DFT results

## monoclinic Bi₄SrBaO₈ in Cm
MACE-MPA-0+D3(BJ) (machine-learned potential) results
volume of the conventional unit cell: 534.2 Å³
number of formula units Z: 2

## monoclinic ZnMg₃S₃Te in Pm
PET-MAD-S 1.6 (machine-learned potential) results
volume of the conventional unit cell: 193.8 Å³
number of atoms in the cell: 8